When Hg substituting for Ga in TiCoPdGa in F-43m (1 in 8) is calculated with r2SCAN-L (remark: doubtful: it includes the strain energy of another functional's geometry), the substitution energy is 1.55 eV.
We ran r2SCAN+rVV10 on ordered K1.5Na1.5Bi in No. 164 and found that its proportion of the positive part of the thermal expansion coefficient α at 300 K cancelled by phonons with Grüneisen parameter γ < 0, from the r2SCAN functional is 0.00 % and its adiabatic compression heating coefficient at 300 K calculated with r²SCAN including dispersion is 24.5 K/GPa.
When yttrium fluoride (YF3) in No. 176 (300 K) is calculated with r²SCAN, the frequency below which phonons contribute 50% of κL in 100 nm grains is 94 cm^-1 and the frequency below which phonons contribute 90% of κL in 100 nm grains is 239 cm^-1.
We ran r2SCAN+rVV10 on K7TaAs4 in No. 31 (remark: without LO-TO splitting) and found that its ω_max(Γ) is 244 cm^-1.
When Mg6CoMnO8 in P4/mmm is calculated with r2SCAN+U and HSE06, the optical permittivity ε_opt is 3.46, the ε_ionic is 7.82, the refractive index (RI) is 1.86, the optical birefringence is 0.013, the normal-incidence reflectance below the band gap is 0.091 and the electronic dipole polarizability is 16.5 Å³ per formula unit.
When ScCrRh2 in P4/mmm is calculated with r²SCAN (remark: metallic, and in good metals electrons carry most of the heat), the B/G is 3.24, the longitudinal speed of sound is 5.30 km s⁻¹, the S-wave velocity VS is 2.48 km s⁻¹, the vm is 2.79 km s⁻¹, the Debye temperature is 335 K and the minimum phonon thermal conductivity is 0.93 W/(m K).
When free holes in Na2SrP4O12 in No. 125 is calculated with HSE06 + SOC, the Seebeck coefficient α for a doping density of 1e+18/cm³ at 600 K is 680 uV/K, the Seebeck coefficient α for a doping density of 1e+19/cm³ at 600 K is 482 uV/K, the Seebeck coefficient α for a doping density of 1e+20/cm³ at 600 K is 286 uV/K and the Seebeck coefficient α for a doping density of 1e+21/cm³ at 600 K is 113 uV/K.
When antimonene on HfSe2 is calculated with HSE06 with r2SCAN's spin-orbit shift, the theoretical bandgap of HfSe2 is 1.13 eV and the theoretical bandgap of antimonene is 1.47 eV.